Simulation summary

At the r2SCAN with HSE06 band edges level, a P substitutional on S (P_S) in ε-diindium trisulfide (growth conditions giving the lowest defect formation energy) (remark: further charges may be stable) shows a formation energy with Fermi level in mid gap of 0.11 eV.